Calculated properties

Compound & Space group & Method & Result \\
\hline
TaIrAuNi & I-4m2, No. 119 & BEEF-vdW & cell volume V (8 atoms) 121.5 Å³; volume per atom 15.18 Å³ \\
TaTi3C2 & P-3m1, No. 164 & r²SCAN & cell volume V (12 atoms) 159.2 Å³ \\
Co2PAs & Pmc21 & PET-MAD-S 1.6 (machine-learned potential) & cell volume V 97.45 Å³; number of formula units Z 2 \\
Cu3Al2(SeO3)6 & P21/c & r2SCAN+U & cell volume V (Z = 2) 742.4 Å³ \\
TaC & Cmcm & TM & cell volume V (8 atoms) 95.92 Å³ \\
TiO(NO3)2 & C2 & r2SCAN+rVV10 & cell volume V 480.8 Å³; number of formula units Z 4 \\
SrPt2Cd3 & P6/mmm, No. 191 & r2SCAN+SOC & cell volume V (Z = 1) 131.8 Å³; volume per atom 21.96 Å³ \\
Sr2ZnO2(SeO4) & Pca21, No. 29 & r2SCAN+rVV10 & cell volume V (Z = 4) 597.6 Å³ \\